LiBO<sub>2</sub> (lithium metaborate) (#14); DFT-r2SCAN; magnetic moment per atom 0.00 μB per atom
BaMg2F6 (C2/m); DFT-r2SCAN; magnetic moment per atom 0.00 μB per atom
Ti<sub>2</sub>MoC<sub>3</sub> (#194); DFT-r2SCAN; magnetic moment per atom 0.00 μB per atom
Li<sub>5</sub>Mn<sub>2</sub>AgP<sub>4</sub> (#82); DFT-r2SCAN; magnetic moment per atom 0.67 μB per atom
CaAl<sub>2</sub>O<sub>4</sub> (monocalcium aluminate) (#173); DFT-r2SCAN; magnetic moment per atom 0.00 μB per atom
Li<sub>6</sub>CuSi<sub>2</sub> (#164); DFT-r2SCAN; magnetic moment per atom 0.00 μB per atom
Ag<sub>2</sub>In (#63); DFT-r2SCAN; magnetic moment per atom 0.00 μB per atom
TiIrCoAl (#99); DFT-PBEsol (remark: doubtful); magnetic moment per atom 0.20 μB per atom
Ac<sub>2</sub>Ge<sub>3</sub>O<sub>9</sub> (#197); DFT-r2SCAN; magnetic moment per atom 0.00 μB per atom
Rb<sub>2</sub>AgYCl<sub>6</sub> (#225); r2SCAN+rVV10; magnetic moment per atom 0.00 μB per atom
Li<sub>14</sub>MgO<sub>8</sub> (#44); DFT-r2SCAN; magnetic moment per atom 0.00 μB per atom
CeCu2P2 (P-3m1); DFT-r2SCAN; magnetic moment per atom 0.00 μB per atom